First-principles data

orthorhombic NbB(010)/cubic Cu(110) junction, fit 4; r2SCAN+rVV10; ideal work of separation (W_sep): 3.90 J/m^2; shortest interfacial contact distance: 2.12 Å; junction contact potential: -0.635 eV